The (101) surface of BaPd2As2 (space group P4/mmm) (ending in Pd over As and, on the other side, ending in As over BaPd) was studied in r²SCAN, where its mean surface energy equals 0.79 J/m² and its mean tensile surface stress averaged over directions equals 0.8 N/m. the In3BiTe(100) surface (space group P21/m) (terminated by a half layer of In, with In and Bi beneath and, on the other side, terminated by a half layer of In, with Te beneath) was studied in r2SCAN+rVV10, where its mean surface energy equals 0.41 J/m² and its mean tensile surface stress averaged over directions equals 0.2 N/m. the CaHg2(0001) surface (space group P6/mmm) (Ca-terminated, with 2 Hg beneath and, on the other side, terminated by 2 Hg, with Ca beneath) was studied in r²SCAN, where its mean surface energy equals 0.67 J/m² and its mean tensile surface stress averaged over directions equals 0.0 N/m. Within r²SCAN, the (10-10) surface of GdPtP (space group P-6m2) (ending in Gd over Pt and, on the other side, ending in P over Pt) is found to have a mean surface energy of 1.79 J/m² and a mean tensile surface stress averaged over directions of 0.7 N/m. The (103) surface of BaZnBi2 (space group I4/mmm) (ending in Bi over Ba and, on the other side, ending in Ba over Zn) was studied in r2SCAN+rVV10, where its mean surface energy equals 0.57 J/m² and its mean tensile surface stress averaged over directions equals 0.4 N/m. the Mn3Ge5(103) surface (space group P-4n2) (Ge-terminated, with Ge and Ge beneath) was studied in r²SCAN, where its mean surface energy equals 0.88 J/m² and its mean tensile surface stress averaged over directions equals 0.4 N/m. Within r²SCAN, the Ta5Nb4Fe(100) surface (space group P4/mmm) (terminated by 5 Ta, with Nb4Fe beneath and, on the other side, Nb4Fe-terminated, with 5 Ta beneath) is found to have a mean surface energy of 2.62 J/m² and a mean tensile surface stress averaged over directions of 1.1 N/m. Within r²SCAN, the Sc2Cr4Al3C3(110) surface (space group C2/c) (Sc-terminated, with Al beneath and, on the other side, CrC-terminated, with Cr beneath) is found to have a mean surface energy of 2.33 J/m² and a mean tensile surface stress averaged over directions of 0.8 N/m. The (001) surface of Sb3AsTe6 (space group P21/m) (ending in Te over Sb, Te and Te and, on the other side, ending in Te over Sb, Te and Sb) was studied in r2SCAN+rVV10, where its mean surface energy equals 0.23 J/m² and its mean tensile surface stress averaged over directions equals 0.1 N/m. the h-HfRuP(11-21) surface (terminated by 2 P, with 2 Hf beneath and, on the other side, RuP-terminated, with Hf beneath) was studied in r²SCAN, where its mean surface energy equals 1.75 J/m² and its mean tensile surface stress averaged over directions equals 1.5 N/m. the Ni2RhS4(011) surface (space group Imma) (Rh-terminated, with Ni beneath and, on the other side, Ni-terminated, with 4 S beneath) was studied in r²SCAN, where its mean surface energy equals 1.06 J/m² and its mean tensile surface stress averaged over directions equals 0.0 N/m. the Cu3TaTe3Se(0001) surface (space group R3m) (Ta-terminated, with 3 Te beneath and, on the other side, terminated by 3 Cu, with Se beneath) was studied in r2SCAN+rVV10, where its mean surface energy equals 0.81 J/m² and its mean tensile surface stress averaged over directions equals 0.2 N/m. The (0001) surface of ZrS2 (space group P63mc) (ending in S over Zr) was studied in r2SCAN+rVV10, where its mean surface energy equals 0.15 J/m², its cleavage energy equals 18.3 meV/Å² and its mean tensile surface stress averaged over directions equals 0.0 N/m. Within r²SCAN, the Y8CoIn3(0001) surface (space group P63mc) (Y-terminated, with 3 Y beneath and, on the other side, terminated by 3 Y, with Y beneath) is found to have a mean surface energy of 1.25 J/m² and a mean tensile surface stress averaged over directions of 1.2 N/m. Within r²SCAN, the Zr2Ti2N3(100) surface (space group C2/m) (N-terminated, with Zr beneath and, on the other side, Zr-terminated, with Ti beneath) is found to have a mean surface energy of 2.76 J/m² and a mean tensile surface stress averaged over directions of -0.1 N/m. Within r²SCAN, the CaBe2Ge2-type SrPd2Sb2(101) surface (Sr-terminated, with Sr beneath and, on the other side, PdSb-terminated, with PdSb and PdSb beneath) is found to have a mean surface energy of 0.80 J/m² and a mean tensile surface stress averaged over directions of 0.8 N/m. the MnCu3(110) surface (space group Pm-3m) (MnCu-terminated, with 2 Cu beneath and, on the other side, terminated by 2 Cu, with MnCu beneath) was studied in r²SCAN, where its mean surface energy equals 1.71 J/m² and its mean tensile surface stress averaged over directions equals 1.4 N/m. Within r²SCAN, the (011) surface of Hf3TiN2 (space group Amm2) (ending in half a plane of Hf over Hf, N and Hf and, on the other side, ending in half a plane of Hf over N and Ti) is found to have a mean surface energy of 2.58 J/m² and a mean tensile surface stress averaged over directions of 3.0 N/m. the Zr2Ni2GaBi(112) surface (space group I-42d) (Zr-terminated, with Zr and 2 Ni beneath and, on the other side, GaBi-terminated, with 2 Ni beneath) was studied in r²SCAN, where its mean surface energy equals 1.69 J/m² and its mean tensile surface stress averaged over directions equals 1.2 N/m. Within r²SCAN, the Nb2Rh2GaSb(101) surface (space group I-42d) (terminated by a half layer of Rh, with NbSb, Rh and NbGa beneath) is found to have a mean surface energy of 2.09 J/m² and a mean tensile surface stress averaged over directions of 3.0 N/m. Within r²SCAN, the (101) surface of EuBi2S4 (space group Pnma) (ending in Bi over S and 2 S and, on the other side, ending in S over Eu) is found to have a mean surface energy of 0.47 J/m² and a mean tensile surface stress averaged over directions of 0.3 N/m. the ZnMn2Se4(111) surface (space group Fd-3m) (Mn-terminated, with Zn beneath and, on the other side, Zn-terminated, with 3 Se beneath) was studied in r²SCAN, where its mean surface energy equals 0.57 J/m² and its mean tensile surface stress averaged over directions equals -0.3 N/m. Within r²SCAN, the LaCuAl3(101) surface (space group I4mm) (Al-terminated, with Cu beneath and, on the other side, La-terminated, with Al and Al beneath) is found to have a mean surface energy of 1.55 J/m² and a mean tensile surface stress averaged over directions of 0.5 N/m. The (001) surface of CoSn2O5 (space group Cmcm) (ending in CoO over O and, on the other side, ending in O over SnO) was studied in r2SCAN+U, where its mean surface energy equals 1.17 J/m², its empty surface states below conduction bottom equals 0.40 eV and its mean tensile surface stress averaged over directions equals 0.6 N/m.